Calculated properties

orthorhombic Cu2 F6 Sr1 (Pnma)
functional: PET-OMat, harmonic, on a structure that the potential relaxed and DFT didn't
MLIP ratio of the top to the bottom of the first phonon gap (1 if gapless): 1.07
ZPE (MLIP): 42.6 meV atom⁻¹
S_vib (298 K, MLIP): 251.1 J/(mol K)

a-(Hf0.85Zr0.15)O2
functional: r2SCAN+rVV10
remark: a learned potential made the glass
vibrational entropy S_vib at 300 K: 2.41 k_B per atom
zero-point energy: 67.7 meV atom⁻¹

cubic Nb1 Ni7 (Fm-3m)
functional: PBEsol+DMFT
electronic specific-heat coefficient γ: 42.944 mJ/(mol K²)

a-IGZO (In:Ga:Zn = 57:33:10)
functional: r2SCAN+rVV10
remark: a learned potential made the glass
vibrational entropy S_vib at 300 K: 2.61 k_B per atom
zero-point energy: 63.4 meV atom⁻¹

orthorhombic Co2 Fe1 (Cmcm)
functional: r²SCAN
E above hull: 41 meV atom⁻¹
energy of cohesion: 4.81 eV atom⁻¹
total DOS at the Fermi energy: 0.69 per eV per atom
Sommerfeld constant without mass enhancement: 4.86 mJ/(mol K²)
calculated density: 8.56 g/cm³

trigonal Sn4 Te5 (P-3m1)
functional: r2SCAN+rVV10
E above hull: 0.0 meV atom⁻¹
energy of cohesion: 3.19 eV atom⁻¹
total DOS at the Fermi energy: 0.42 per eV per atom
Sommerfeld constant without mass enhancement: 8.91 mJ/(mol K²)
calculated density: 6.46 g/cm³
formation energy with SOC: -0.254 eV atom⁻¹

orthorhombic Al5 Fe6 W1 (Cmmm)
functional: r²SCAN
E above hull: 75 meV atom⁻¹
energy of cohesion: 4.64 eV atom⁻¹
total DOS at the Fermi energy: 0.52 per eV per atom
Sommerfeld constant without mass enhancement: 14.8 mJ/(mol K²)
calculated density: 7.43 g/cm³
formation energy with SOC: -0.143 eV atom⁻¹

orthorhombic Cr2 Fe1 (Fmmm)
functional: r²SCAN
E above hull: 231 meV atom⁻¹
energy of cohesion: 3.65 eV atom⁻¹
total DOS at the Fermi energy: 0.33 per eV per atom
Sommerfeld constant without mass enhancement: 2.31 mJ/(mol K²)
calculated density: 6.83 g/cm³

L12 CrCo3 (Pm-3m)
functional: PBEsol+DMFT
electronic specific-heat coefficient γ: 24.820 mJ/(mol K²)

GdIn (Pmmm)
functional: r²SCAN
E above hull: 0.0 meV atom⁻¹
energy of cohesion: 3.82 eV atom⁻¹
total DOS at the Fermi energy: 0.56 per eV per atom
Sommerfeld constant without mass enhancement: 2.64 mJ/(mol K²)
calculated density: 8.40 g/cm³

antiperovskite Cr3PtN
functional: PBEsol+DMFT
electronic specific-heat coefficient γ: 37.095 mJ/(mol K²)

trigonal In1 S3 Si1 (P-31m)
functional: r2SCAN+rVV10
50 K vibrational entropy: 13.5 J/(mol K)
100 K vibrational entropy: 41.0 J/(mol K)
200 K vibrational entropy: 94.0 J/(mol K)
298 K vibrational entropy: 134.5 J/(mol K)
600 K vibrational entropy: 215.0 J/(mol K)
1000 K vibrational entropy: 277.0 J/(mol K)